Calculated properties

With r²SCAN, we obtain for LaPtGe₂ in Cmcm, No. 63 a permittivity at 633 nm (ε1) of 2.2 and a permittivity at 633 nm (ε2) of 15.
With r²SCAN+U, we obtain for KCrCl2F in P4/mmm a permittivity at 633 nm (ε1) of 4.1 and a permittivity at 633 nm (ε2) of 1.6.
Calculations on Ca₂Pd₃AgAs₄ in P4̄m2, No. 115 with r²SCAN yield a permittivity at 633 nm (ε1) of -7.4 and a permittivity at 633 nm (ε2) of 7.9.
Calculations on Au₂In₃Sn in R3m, No. 160 with r²SCAN yield a permittivity at 633 nm (ε1) of -19 and a permittivity at 633 nm (ε2) of 39.
Calculations on Y₂NbC₂ in C2/c, No. 15 with r²SCAN yield a permittivity at 633 nm (ε1) of 3.0 and a permittivity at 633 nm (ε2) of 8.4.
With r²SCAN, we obtain for Cu₂Ag₂Au₅ in C2/m, No. 12 a permittivity at 633 nm (ε1) of -11 and a permittivity at 633 nm (ε2) of 7.1.
Calculations on Sr₂Pt₆SiB in R3̄m, No. 166 with r²SCAN yield a permittivity at 633 nm (ε1) of -2.5 and a permittivity at 633 nm (ε2) of 18.
Calculations on Sr₂PtZn₃Al₄ in P4̄m2, No. 115 with r²SCAN yield a permittivity at 633 nm (ε1) of -7.0 and a permittivity at 633 nm (ε2) of 16.
Calculations on Sc₂Zn₂Ga in Cmmm, No. 65 with r²SCAN yield a permittivity at 633 nm (ε1) of -2.2 and a permittivity at 633 nm (ε2) of 14.
With r²SCAN, we obtain for TbNi3Ga2 in P6/mmm a permittivity at 633 nm (ε1) of -7.7 and a permittivity at 633 nm (ε2) of 23.
Calculations on ZrSnSb in Fddd with r²SCAN yield a permittivity at 633 nm (ε1) of 4.6 and a permittivity at 633 nm (ε2) of 25.
Calculations on La₃Ni₂Ga₄ in C2/m, No. 12 with r²SCAN yield a permittivity at 633 nm (ε1) of -0.96 and a permittivity at 633 nm (ε2) of 18.
With r²SCAN, we obtain for Ca₂AgAl₇ in P4̄m2, No. 115 a permittivity at 633 nm (ε1) of 4.1 and a permittivity at 633 nm (ε2) of 30.
With r²SCAN, we obtain for Nb₁₄SnSb in Cmmm, No. 65 a permittivity at 633 nm (ε1) of -5.9 and a permittivity at 633 nm (ε2) of 25.
Calculations on Ta₄NbMo in C2/m, No. 12 with r²SCAN yield a permittivity at 633 nm (ε1) of -0.89 and a permittivity at 633 nm (ε2) of 16.
Calculations on CaIrSn in P4/nmm, No. 129 with r²SCAN+rVV10 yield a permittivity at 633 nm (ε1) of 1.8 and a permittivity at 633 nm (ε2) of 17.